* LaCu₂SnN (space group Cmcm): r2SCAN bulk modulus 99 GPa
* Mg₂MnPd₅ (space group Pbam): r2SCAN bulk resistivity times mean free path along the axis where the product is largest 19.4 ×10⁻¹⁶ Ω m²
* Ga₅C₃N (space group P6₃mc): evGW0@r²SCAN computed band gap 1.36 eV
* cubic RbBr(110)/rhombohedral RbHoSe₂(101̄1) stack: r²SCAN+rVV10 work per unit area to separate the interface into two free surfaces 0.354 J/m², minimum atom–atom distance between film and substrate 3.04 Å, dipole potential step across the interface -0.133 eV
* tetragonal BaTiO₃ (space group P4mm), interstitial Cr (Crᵢ): r²SCAN with HSE06 band edges (remark: further charges may be stable; By its imaginary polar vibration the perfect crystal would distort at 0 K, and these numbers are for the undistorted form) N_unpaired (q = +6) 0.00, N_unpaired (q = +5) 1, N_unpaired (q = +4) 2, N_unpaired (q = +3) 3, N_unpaired (q = +2) 4
* CrPd₆Sb (space group P4/mmm): r2SCAN bulk modulus 165 GPa
* Ba2CuCl6 (space group P21/c): r²SCAN+rVV10 shifted to the HSE06 gap zero-frequency electronic refractive index 1.78, optical permittivity ε_opt 3.17, index of refraction at 589 nm 1.82, birefringence Δn at long wavelengths 0.068, optical birefringence at 589 nm 0.089, V-number 21
* Ga₃AlBN₅ (space group R3m): PBEsol V/N 10.1 Å3/atom